DFT results

## TlPbBi<sub>2</sub>NiNb<sub>3</sub>O<sub>13</sub> in #1
DFT (r2SCAN) results
K<sub>0</sub>: 95 GPa

## rhombohedral GeTe(11-20) with a Cu<sub>2</sub>O(110) overlayer
r2SCAN+rVV10 results
minimum interfacial distance: 2.37 Å

## Fm-3m TiC(100) on I41/amd ZrSiO4(110)
r2SCAN+rVV10 results
minimum interfacial distance: 2.15 Å
interface dipole: -0.27 eV

## BaGa2O4 in Cc, holes
HSE06 + SOC results
remark: The holes are so heavy that they may hop rather than move in bands, which the calculation assumes
absolute Seebeck coefficient S(T = 600 K) at doping level N = 1e+18 cm⁻³: 811 μV K⁻¹
absolute Seebeck coefficient S(T = 600 K) at doping level N = 1e+19 cm⁻³: 612 μV K⁻¹
absolute Seebeck coefficient S(T = 600 K) at doping level N = 1e+20 cm⁻³: 414 μV K⁻¹
absolute Seebeck coefficient S(T = 600 K) at doping level N = 1e+21 cm⁻³: 217 μV K⁻¹

## Ta<sub>5</sub>Mn<sub>4</sub>Ni in #123
DFT (r2SCAN) results
remark: metallic, and in good metals electrons carry most of the heat
B/G: 2.31
speed of longitudinal sound waves: 5.29 km s⁻¹
v<sub>t</sub>: 2.77 km s⁻¹
Debye velocity: 3.10 km s⁻¹
Debye temperature: 382 K
amorphous limit of the lattice thermal conductivity: 1.0 W/(m·K)

## alpha-Fe<sub>6</sub>Ga<sub>5</sub>
DFT (r2SCAN) results
average vibrational frequency of the iron atoms: 195 cm^-1
average vibrational frequency of the gallium atoms: 160 cm^-1

## NiPd3Ga4 in R3
DFT (r2SCAN) results
C<sub>15</sub>: -0.4 GPa

## CsCu<sub>4</sub>P<sub>3</sub> in #166
hybrid DFT (HSE06) results
calculated energy gap: 0.00 eV

## CaY<sub>5</sub> in #8
DFT (r2SCAN) results
C<sub>11</sub>: 64.3 GPa
C<sub>12</sub>: 18.6 GPa
C<sub>13</sub>: 18.1 GPa
C<sub>22</sub>: 74.9 GPa
C<sub>23</sub>: 23.2 GPa
C<sub>33</sub>: 71.3 GPa

## Ca<sub>3</sub>SSe<sub>2</sub> in #164
MACE-MPA-0+D3(BJ) (machine-learned potential) results
softest optical mode frequency at q = 0 (negative if unstable): 93.20 cm^-1

## CrCoRh6 in P4/mmm
DFT (r2SCAN) results
bulk resistivity times mean free path along the axis where the product is largest: 7.11 ×10⁻¹⁶ Ω m²

## Mg5Pd4Sn in P4/mmm
DFT (r2SCAN) results
formation enthalpy: -0.60 eV/atom

## ordered Ru<sub>2</sub>CS<sub>0.5</sub>Se<sub>0.5</sub> in #187
DFT-PBEsol results
softest optical mode frequency at q = 0 (negative if unstable): 27.45 cm^-1

## U<sub>3</sub>TiGe<sub>5</sub> in #193
DFT (r2SCAN) results
formation enthalpy: -0.54 eV/atom

## AlB2-type U<sub>2</sub>Ti
RPA on RPBE's orbitals, for r2SCAN's lowest face results
surface energy γ (RPA): 2.19 J/m^2

## Sr5Ge2N6 in C2/c, interstitial Ge
hybrid DFT (HSE06) results
charge-state transition level (4+/2+) referenced to the VBM: 0.88 eV
charge-state transition level (4+/2+) under the CBM: 1.63 eV
charge-state transition level (2+/0) referenced to the VBM: 1.75 eV
charge-state transition level (2+/0) under the CBM: 0.76 eV
charge-state transition level (0/-) referenced to the VBM: 1.93 eV